Simulation summary

PBE run on monoclinic B6AlSb7 in Cm finished: unit cell volume (Z = 2) = 556.8 Å³
r2SCAN run on orthorhombic Hf4NiN2 in Cmcm finished: unit cell volume (28 atoms) = 403.8 Å³, volume per atom = 14.42 Å³
PBEsol run on hexagonal PtAu in P-6m2 finished: volume of the conventional unit cell (2 atoms) = 31.89 Å³
LDA run on chalcopyrite AgAlS2 in I-42d finished: unit-cell volume = 321.0 Å³, number of atoms in the cell = 16
HSE06+D3(BJ) run on monoclinic InSbS in C2/m finished: unit-cell volume (Z = 4) = 327.2 Å³
SevenNet-0 (machine-learned potential) run on monoclinic BaSb3 in P2_1/c finished: unit cell volume = 565.5 Å³, number of formula units Z = 4
r2SCAN+rVV10 run on trigonal SnHfS3Te in P3m1 finished: unit cell volume (6 atoms) = 150.4 Å³
PET-OMat-S (machine-learned potential) run on RuIrCu2Al2 in Fmm2 finished: cell volume V (Z = 4) = 333.2 Å³, volume per atom = 13.88 Å³
r2SCAN run on tetragonal VCrRh2 in I4/mmm finished: unit cell volume = 108.1 Å³, number of formula units Z = 2
HSE06 run on tetragonal BaSrLaAlO5 in P4/nmm finished: volume of the conventional unit cell = 259.0 Å³, number of formula units Z = 2, volume per atom = 14.39 Å³
HSE06 run on hexagonal TiMoCAs in P-6m2 finished: cell volume (8 atoms) = 103.1 Å³
PBE run on rhombohedral GeTe finished: unit cell volume (hexagonal axes, Z = 3) = 173.2 Å³
HSE06 run on tetragonal AgAsN2 in I-42d finished: volume of the conventional unit cell = 204.0 Å³, number of formula units Z = 4
PBEsol run on In3GaAl4Sb3As5 in Pm finished: volume of the unit cell = 433.2 Å³, number of atoms in the cell = 16
OFR2 run on hexagonal SrCu2Si in P6_3/mmc finished: volume of the conventional unit cell (8 atoms) = 153.6 Å³
r2SCAN run on VMo2Mn in F-43m finished: unit cell volume (Z = 4) = 219.6 Å³
r2SCANh run on GeMoO4 in I41md finished: volume of the unit cell (Z = 4) = 246.7 Å³, volume per atom = 10.28 Å³
HSE06 run on rhombohedral ordered Cs0.25K0.75HfTe2 in R3m finished: volume of the unit cell (hexagonal axes) = 1529 Å³, number of atoms in the cell = 48
r2SCAN run on monoclinic CsNaSiO3 in C2/m finished: unit cell volume (Z = 4) = 432.7 Å³
HSE06 run on orthorhombic AgCuAl2Se4 in Pmm2 finished: cell volume V (Z = 1) = 186.1 Å³
PBEsol run on PuGe3 in Pm-3m (remark: not the ground state) finished: unit cell volume (4 atoms) = 73.16 Å³, volume per atom = 18.29 Å³
MACE-MPA-0 (machine-learned potential) run on La3Pt4Ge2 in C2/m finished: volume of the conventional unit cell (18 atoms) = 412.3 Å³
r2SCAN run on orthorhombic CsRbCu2SSe in Amm2 finished: cell volume V = 404.5 Å³, number of formula units Z = 2
AM05 run on hexagonal PdNi in P-6m2 finished: cell volume = 25.40 Å³, number of formula units Z = 1, volume per atom = 12.70 Å³